r2SCAN run on tetragonal Fe2Si2Y in I4/mmm, tetragonal finished: cell volume V (Z = 2) = 156.0 Å³
PBEsol run on tetragonal CsHgNaS2 in I-4m2, tetragonal finished: cell volume V = 269.8 Å³, number of formula units Z = 2
optPBE-vdW run on triclinic AuCaF5 in P-1, triclinic finished: cell volume V (Z = 1) = 121.0 Å³
LAK run on Y3NbRu4 in P4/mmm finished: cell volume V (8 atoms) = 156.7 Å³
PBE+D3 run on hexagonal Al4P2S3 in P-6m2, hexagonal finished: cell volume V (Z = 1) = 167.5 Å³
r²SCAN+rVV10 run on tetragonal BiO2Tl in P-4, tetragonal finished: cell volume V = 311.2 Å³, number of atoms in the cell = 16, volume per atom = 19.45 Å³
r²SCAN+rVV10 run on triclinic C19H14Cl2N2O in P-1, triclinic finished: cell volume V = 766.8 Å³, number of formula units Z = 2
r2SCAN run on tetragonal Al3MgRh4 in I4/mmm, tetragonal finished: cell volume V = 216.2 Å³, number of atoms in the cell = 16
LDA run on trigonal ordered WS0.5Se1.5 in P3m1, trigonal finished: cell volume V (6 atoms) = 113.0 Å³
PET-OMAD-S (machine-learned potential) run on monoclinic InN2Sc in P2/m, monoclinic finished: cell volume V = 142.4 Å³, number of formula units Z = 3
PBEsol run on Co3Ni3PdZn in P4mm finished: cell volume V (8 atoms) = 90.18 Å³, volume per atom = 11.27 Å³
PBEsol run on Mg2YCu2 in I4/mmm finished: cell volume V = 190.5 Å³, number of atoms in the cell = 10
PET-OMAD-S (machine-learned potential) run on TiPd2Sn in P4/mmm finished: cell volume V (Z = 1) = 66.46 Å³, volume per atom = 16.62 Å³
optPBE-vdW run on scheelite-type O4VY finished: cell volume V (Z = 4) = 291.2 Å³
HSE06 run on Pb2SnSSe2 in I4mm finished: cell volume V = 337.7 Å³, number of atoms in the cell = 12
HSE06 run on tetragonal Ag3RhSc4 in P4/mmm, tetragonal finished: cell volume V = 153.9 Å³, number of formula units Z = 1
PET-OMAD-S (machine-learned potential) run on cubic ordered Mg1.75Cd0.25Si in P-43m, cubic finished: cell volume V = 252.3 Å³, number of atoms in the cell = 12
SevenNet-l3i5 (machine-learned potential) run on tetrarooseveltite (AsBiO4) finished: cell volume V = 314.6 Å³, number of formula units Z = 4
r²SCAN+rVV10 run on PbCd2S3 in P-3m1 finished: cell volume V (6 atoms) = 131.5 Å³, volume per atom = 21.91 Å³
r2SCAN run on cubic NpS in Fm-3m, cubic finished: cell volume V (8 atoms) = 181.6 Å³
PBEsol run on LaMnSi2 in Cmcm finished: cell volume V (Z = 4) = 287.2 Å³
r2SCAN run on GaAl5NAs5 in P3m1 finished: cell volume V = 247.3 Å³, number of formula units Z = 1, volume per atom = 20.61 Å³
r2SCAN run on monoclinic GeO6Zr2 in C2/c, monoclinic finished: cell volume V (72 atoms) = 787.7 Å³
r2SCAN run on tetragonal Bi2CsMg4Sb in P4/mmm, tetragonal finished: cell volume V = 265.8 Å³, number of atoms in the cell = 8, volume per atom = 33.22 Å³
SevenNet-0 (machine-learned potential) run on monoclinic Cd2MgS4Zn in Pm, monoclinic finished: cell volume V = 191.2 Å³, number of formula units Z = 1
r²SCAN+rVV10 run on monoclinic AuNbSe4 in P21/c, monoclinic finished: cell volume V (24 atoms) = 539.0 Å³
RPBE run on wurtzite SiGe in P63mc finished: cell volume V = 91.64 Å³, number of formula units Z = 2
PBEsol run on CaCu5-type Co5La finished: cell volume V (Z = 1) = 82.50 Å³
r²SCAN+U run on Ni10SnGeO8(BO3)4 in P21/m finished: cell volume V = 683.3 Å³, number of atoms in the cell = 72, volume per atom = 9.490 Å³
rMS-RPBEl run on tetragonal ordered Cd0.75Zn0.25Se in I-42m, tetragonal finished: cell volume V = 446.9 Å³, number of atoms in the cell = 16
PBEsol run on tetragonal AlCd3Pt4 in I4/mmm, tetragonal finished: cell volume V = 257.0 Å³, number of formula units Z = 2
HSE06+D3 run on ferruccite (BF4Na) finished: cell volume V = 281.8 Å³, number of atoms in the cell = 24